DFT results

r2SCAN meta-GGA run on AlB2-type HfB2 (P6/mmm) finished: elongation of the equilibrium morphology = 1, Wulff shape flatness = 1.02, surface energy weighted by Wulff facet area fractions = 3.177 J/m2, formation energy E_f of 5 nm NPs = -0.819 eV/atom, degree of sphericity of the equilibrium crystal habit = 0.94
r2SCAN meta-GGA run on Co3Mn4 (R-3) finished: elongation of the equilibrium morphology = 1.008, Wulff shape flatness = 1, area fraction of the dominant facet family in the Wulff shape = 31 %, surface energy weighted by Wulff facet area fractions = 2.33 J/m2, formation energy E_f of 5 nm NPs = 0.060 eV/atom, degree of sphericity of the equilibrium crystal habit = 0.96